Simulation summary

BeZnSi2As4 [I-4] by r2SCAN -> energy above hull 10 meV/atom, cohesive energy 3.54 eV/atom, density 4.43 g/cm³
Rb3BAsP [Cc] by r2SCAN+rVV10 -> energy above hull 0.0 meV/atom, cohesive energy 3.09 eV/atom, density 3.14 g/cm³
BeAl2O4 [Pnma] by r2SCAN -> energy above hull 0.0 meV/atom, cohesive energy 6.42 eV/atom, density 3.71 g/cm³; vs experimental value: density 3.65 g/cm³ (chrysoberyl)
Rb2Mg3F8 [C2/m] by r2SCAN -> energy above hull 64 meV/atom, cohesive energy 4.60 eV/atom, density 3.22 g/cm³
C4H4N6O5 [P21/c] by r2SCAN+rVV10 -> energy above hull 535 meV/atom, cohesive energy 4.56 eV/atom, density 2.03 g/cm³
C9H5ClINO [P21/c] by r2SCAN+rVV10 -> energy above hull 423 meV/atom, cohesive energy 5.04 eV/atom, density 2.15 g/cm³, formation energy with spin-orbit coupling 0.042 eV/atom
NaSmSe2 [R-3m] by r2SCAN+rVV10 (remark: 4f levels left out) -> energy above hull 0.0 meV/atom, density 5.26 g/cm³
YBiO4 [P2/c] by r2SCAN -> energy above hull 0.0 meV/atom, cohesive energy 5.17 eV/atom, density 7.62 g/cm³, formation energy with spin-orbit coupling -2.134 eV/atom
K3Cu3As2 [R-3m] by r2SCAN -> energy above hull 0.0 meV/atom, cohesive energy 2.89 eV/atom, density 3.89 g/cm³
Cs2SrP4O12 [I-4] by r2SCAN -> energy above hull 0.0 meV/atom, cohesive energy 5.26 eV/atom, density 3.44 g/cm³
AuTeCl7 [P-1] by r2SCAN+rVV10 -> energy above hull 0.0 meV/atom, cohesive energy 2.39 eV/atom, density 3.80 g/cm³, formation energy with spin-orbit coupling -0.666 eV/atom
Rb2KYF6 [Fm-3m] by r2SCAN -> energy above hull 37 meV/atom, cohesive energy 4.72 eV/atom, density 3.39 g/cm³
K2CdZnF6 [Fm-3m] by r2SCAN -> energy above hull 10 meV/atom, cohesive energy 3.71 eV/atom, density 4.11 g/cm³
LiGaTeS [Cc] by r2SCAN -> energy above hull 28 meV/atom, cohesive energy 3.35 eV/atom, density 3.98 g/cm³, formation energy with spin-orbit coupling -0.937 eV/atom
Np3O8 [Cmmm] by r2SCAN+U -> energy above hull 42 meV/atom, density 8.40 g/cm³
Na3UI2Cl6 [C2/m] by r2SCAN+U -> energy above hull 85 meV/atom, density 3.33 g/cm³